HSE06 fit to orders run on PbFe2O4 (space group Ama2), transition: Néel finished: mean-field Néel temperature by the fit to orders in HSE06 = 1188 K, Curie-Weiss temperature by the fit to orders in HSE06 = -1232 K, magnon bandwidth by the fit to orders in HSE06 = 122 meV, magnon speed by the fit to orders in HSE06 = 38.4 km/s